Calculations on orthorhombic Cs2RbBiTe3 in Pnma with r2SCAN+rVV10 yield a bulk modulus B of 12 GPa.

With r2SCAN, we obtain for cubic Nb6MnGa in Pm-3 a bulk modulus B of 162 GPa.